Calculated properties

crystal & symmetry & system & method & remark & result \\
\hline
Tm$_5$S$_7$ (thulium sulfide) & C2/m & - & r2SCAN meta-GGA & - & Tm 5d orbital occupancy per atom 1.9; S 3p orbital occupancy per atom 4.7; normalized first moment of the occupied S 3p projected density of states about E$_F$ -4.66 eV \\
Ca$_3$MgSe$_4$ (calcium magnesium selenide) & P4/mmm & (110) surface plane & r2SCAN+rVV10 & - & surface ionization potential 5.1 eV \\
La$_3$ScSb$_5$ (lanthanum scandium antimonide) & P6$_3$/mcm & - & r2SCAN+rVV10 & - & plasma frequency ω$_p$ 3.64 eV; v$_F$,rms 7.09 ×10⁵ m/s; λ × ρ$_0$ 28.3 ×10⁻¹⁶ Ω m²; minimum plasma frequency 2.29 eV; ω$_p$,max 5.41 eV; ρλ along the most favorable axis 13.7 ×10⁻¹⁶ Ω m² \\
CdAs$_2$O$_6$ & P-31m & calculated at 300 K & r2SCAN meta-GGA & - & median mean free path of heat-carrying phonons 24 nm; median phonon group velocity (heat-carrying modes) 3.2 km s⁻¹; median lifetime of heat-carrying phonons 8.9 ps \\
Ca$_4$Al$_6$O$_{12}$(SO$_4$) & I-4 & - & r2SCAN meta-GGA & without LO-TO splitting & ω$_{max}$(Γ) 1123 cm⁻¹ \\
YAu$_3$ intermetallic & Pmmn & - & r2SCAN meta-GGA & - & shear modulus 28.0 GPa; Young's modulus 77.4 GPa; Poisson ratio (ν) 0.38; density 14.2 g/cm³; bulk modulus under hydrostatic loading 109 GPa; universal anisotropy index A^U 0.99 \\
gurimite (Ba$_3$V$_2$O$_8$) & - & (0001) biaxial strain, ε = -1.5% & r2SCAN meta-GGA & - & lowest q = 0 optical phonon frequency ν$_{opt}$ (minus sign if imaginary) 48.87 cm⁻¹; average electronic part of the relative permittivity 3.720; n$_{avg}$ (long-wavelength limit, mean over directions) 1.929; optical birefringence (extraordinary minus ordinary) 0.009 \\
CoSnO$_3$ (cobalt tin oxide) & R3c & - & r2SCAN+U shifted to the HSE06 gap & - & calculated absorption threshold measured from the band-gap energy 0.85 eV; direct absorption edge (α = 10 μm⁻¹) 4.35 eV; coefficient of direct absorption for 589 nm light 0.00 per μm; theoretical maximum power conversion efficiency of a 0.5 μm thick solar cell from direct absorption 4.1 % \\
AgCuZnF6 & P-31c & - & r2SCAN and HSE06 & - & static dielectric constant ε$_0$ 12 \\
K$_2$MnCl$_5$Br & I4mm & - & DFT (PBEsol) & without LO-TO splitting & ω$_{max}$(Γ) 346 cm⁻¹ \\
ordered Hf$_{0.5}$Zr$_{0.5}$O$_2$ & Pc & Sr$_{\mathrm{Hf}}$-Y$_{\mathrm{Zr}}$ pair, ordered alloy phase & HSE06 hybrid DFT & the host may rearrange around Sr_Hf–Y_Zr(0) & (1−/0) CTL above the VBM 0.82 eV; (1−/0) CTL below the CBM 4.76 eV \\
Sr$_2$Mg$_3$Zn$_6$ intermetallic & Cmmm & - & r2SCAN meta-GGA & - & main component V$_{zz}$ of the EFG tensor at Sr -0.76 ×10²¹ V/m²; strontium electric field gradient (EFG) asymmetry parameter 0.48; magnitude of the Sr quadrupole coupling constant 5.60 MHz; highest ν$_{NQR}$(Sr) 0.916 MHz \\